First-principles data

AlPdMgLi in R3̄m
functional: r²SCAN
calculated density: 4.48 g cm⁻³
energy relative to competing phases: -4 meV per atom
cohesive energy: 3.31 eV per atom
total DOS at the Fermi energy: 0.30 per eV per atom

SiAsTe₃ in P2/m
functional: r2SCAN+rVV10
calculated density: 4.51 g cm⁻³
energy relative to competing phases: 48 meV per atom
cohesive energy: 3.07 eV per atom

LiMnSb in F-43m
functional: r2SCAN+rVV10
calculated density: 4.60 g cm⁻³
energy relative to competing phases: 38 meV per atom
cohesive energy: 3.06 eV per atom

yttrium fluorosulfide (YSF) in P6₃/mmc
functional: r²SCAN
calculated density: 3.92 g cm⁻³
energy relative to competing phases: 40 meV per atom
cohesive energy: 5.96 eV per atom
measured: density = 3.93 g/cm³ (hexagonal β, 293 K, directly measured, not X-ray, direct density measurement)

Hf₄B₂Te₃ in R3m
functional: r2SCAN+rVV10
calculated density: 9.96 g cm⁻³
cohesive energy: 6.02 eV per atom
total DOS at the Fermi energy: 0.54 per eV per atom

CoBa₂SbO₆ in P4/mbm
functional: r2SCAN+U
calculated density: 6.76 g cm⁻³

TlPtCa₃ in Pmc2₁
functional: r²SCAN
calculated density: 6.16 g cm⁻³
energy relative to competing phases: 111 meV per atom
cohesive energy: 3.42 eV per atom
total DOS at the Fermi energy: 0.56 per eV per atom

B27 iron monoboride
functional: PBE
calculated density: 6.96 g cm⁻³
energy relative to competing phases: 9 meV per atom
cohesive energy: 5.96 eV per atom
total DOS at the Fermi energy: 0.83 per eV per atom
measured: density = 6.75 g/cm³

SrAg₂TlTe₄ in I4mm
functional: r2SCAN+rVV10
calculated density: 7.23 g cm⁻³
cohesive energy: 3.20 eV per atom
total DOS at the Fermi energy: 0.177 per eV per atom

SnKSb in P6₃mc
functional: r2SCAN+rVV10
calculated density: 4.26 g cm⁻³
energy relative to competing phases: 28 meV per atom
cohesive energy: 2.80 eV per atom

CsZrO₅H₅ in Cm
functional: r²SCAN
calculated density: 3.74 g cm⁻³
cohesive energy: 4.50 eV per atom

NbCrCl₂F₄ in C2/c
functional: r2SCAN+U
calculated density: 2.70 g cm⁻³
energy relative to competing phases: 66 meV per atom

CoTaSi in Pnma
functional: r²SCAN
calculated density: 11.38 g cm⁻³
energy relative to competing phases: -121 meV per atom
cohesive energy: 6.46 eV per atom
total DOS at the Fermi energy: 0.22 per eV per atom

strontium yttrium tantalate (Sr₂YTaO₆) in P2₁/c
functional: PBEsol
calculated density: 6.48 g cm⁻³

cadmium hydroxychloride (Cd(OH)Cl) in P3m1
functional: r2SCAN+D4
calculated density: 4.60 g cm⁻³
energy relative to competing phases: 6 meV per atom

Pa₉Th in P4/nmm
functional: r²SCAN
calculated density: 15.24 g cm⁻³
energy relative to competing phases: 40 meV per atom
cohesive energy: 6.29 eV per atom
total DOS at the Fermi energy: 2.14 per eV per atom